formula; symmetry; functional; volume of the unit cell (6 atoms) [Å³]; volume per atom [Å³]
VPd2; Immm; PET-MAD-S 1.6 (machine-learned potential); 84.54; 14.09